Calculated properties

[r²SCAN] Ag4OF2 (space group C2/m): magnetization M = 0.00 μB/atom
[r²SCAN] gadolinium digermanate (Gd2Ge2O7) (space group P1) (remark: without LO-TO splitting): maximum zone-center phonon frequency (no LO-TO splitting) = 843 cm-1
[r²SCAN] Eu2(SO4)3 (space group R-3c): number of electrons in occupied 5d states per Eu atom = 1.1, Eu 5d-band center vs. VBM (occupied states) = -4.12 eV, number of electrons in occupied 4f states per Eu atom = 6.2, Eu 4f-band center vs. VBM (occupied states) = -0.97 eV, number of electrons in occupied 3p states per S atom = 1.2, S 3p-band center vs. VBM (occupied states) = -6.14 eV
[r²SCAN] Cu2MnSiSe4 (space group Pmn21), (120) face, terminated by CuSe over MnSe and Se: theoretical surface electronic gap = 1.29 eV
[r²SCAN with HSE06 band edges] MgSeO4 (space group Cmcm), Cl on O's site, site 8f at 0 0.24 0.04: emission FWHM at 300 K for hole capture in charge state 0 = 0.77 eV
[r²SCAN] Sr2YRh4Sb3 (strontium yttrium rhodium antimonide) (space group P-4m2) (remark: metallic, and in good metals electrons carry most of the heat): Pugh ratio (K/G) = 3.09, speed of longitudinal sound waves = 4.27 km/s, shear-wave speed cs = 2.03 km/s, mean sound speed = 2.28 km/s, θD = 241 K, amorphous limit of the lattice thermal conductivity = 0.58 W/(m K)
[r²SCAN] intermetallic SrPd2GaAl (space group P4/nmm), (001) face, terminated by Pd over 2 Ga: work function Φ = 4.21 eV
[r²SCAN + spin-orbit coupling] BiTe2 (bismuth telluride) (space group C2/m) (remark: The undoped crystal's own electrons and holes change the coefficient by 10 μV/K or more up to 10¹⁹ per cm³ at 300 K, up to 10¹⁹ at 600 K and up to 10²⁰ at 900 K, and the second set's often at heavier doping and lower temperature too. Those values hang on the gap, and on giving electrons and holes the same relaxation time. r2SCAN usually makes a gap too narrow. HSE06 gives these bands a gap of 0.15 eV): Seebeck coefficient S of the undoped material at 300 K = -19 μV/K, Seebeck coefficient S of the undoped material at 600 K = -8 μV/K, Seebeck coefficient S of the undoped material at 900 K = 12 μV/K
[SevenNet-l3i5 (machine-learned potential)] UFe2Si2 (uranium iron silicide) (space group I4/mmm), +2.25% biaxial strain parallel to (001), zero out-of-plane strain (remark: without LO-TO splitting): maximum zone-center phonon frequency (no LO-TO splitting) = 402 cm-1
[r²SCAN with HSE06 band edges] 4H-carborundum (space group P63mc), substitutional Zn on the C site, 2b position, (x, y, z) = (1/3, 2/3, 0.44), growth chemical potentials giving the defect its lowest E_form (remark: further charges may be stable): defect formation energy E^f for a mid-gap Fermi level = 6.62 eV
[r²SCAN + spin-orbit coupling] Fr3AlH6 (francium aluminum hydride) (space group Fm-3m): spin-orbit-induced spin splitting in the valence band = 0.00 meV, valence-band spin-splitting coefficient α = 0.00 eV Å, spin-orbit-induced spin splitting in the conduction band = 0.00 meV, k-linear conduction-band spin-splitting coefficient = 0.00 eV Å
[PBEsol] CuTlTe2 (space group I-42d): lowest q = 0 optical phonon frequency ν_opt (minus sign if imaginary) = 36.65 cm-1
[r²SCAN] intermetallic TaW2 (space group Fd-3m): E_form = 0.07 eV atom⁻¹
[r²SCAN] Sr3Cu2Si3 (strontium copper silicide) (space group Cmcm): free-carrier plasma energy without interband screening = 2.55 eV, minimum unscreened ħω_p over polarizations = 1.29 eV, energy of the lowest-lying plasmon = 12.54 eV, solar absorptance at zero transmittance = 53 %, visible light transmittance of a 10 nm film = 35 %, hyperbolic bandwidth = 0.38 eV
[r²SCAN+rVV10, against HSE06's band edges] CuBe4BTe6 (space group C222), H interstitial: EC − ED = 1.75 eV, acceptor ionization energy = 0.28 eV, depth of the deepest CTL from the closest band edge = 0.28 eV, formation energy of H_i⁺ at the VBM = 1.47 eV
[r²SCAN+rVV10 with HSE06 band edges] Sn(100) on top of YF3(111): n-SBH = 4.25 eV